Calculated properties

r²SCAN+U gives Na3Fe2O5 (space group P1, triclinic) a mean atomic volume of 10.8 A^3/atom.